Computed values

With hybrid DFT (HSE06), we obtain for Nb<sub>6</sub>FeBa<sub>8</sub>O<sub>24</sub> (space group C2/m, No. 12) a sizes of the largest moments within atomic spheres (Fe) of 3.52 μB.
Calculations on Pa<sub>2</sub>ThO<sub>6</sub> (space group P-3m1, No. 164) with DFT (r2SCAN) yield a reflectance (450 nm) of 9 %, a reflectance (550 nm) of 5 %, a reflectance (633 nm) of 10 % and a reflectance (650 nm) of 11 %.